Computed values

DFT-r2SCAN run on gadolinium rhodium carbide GdRh3C (Pm-3m, #221) finished: gadolinium phonon band centre = 115 cm⁻¹, rhodium phonon band centre = 134 cm⁻¹, carbon phonon band centre = 445 cm⁻¹
r²SCAN+U run on Ca3Co(SeO3)4 (I41/a, #88) finished: calcium phonon band centre = 200 cm⁻¹, cobalt phonon band centre = 205 cm⁻¹, selenium phonon band centre = 250 cm⁻¹, oxygen phonon band centre = 420 cm⁻¹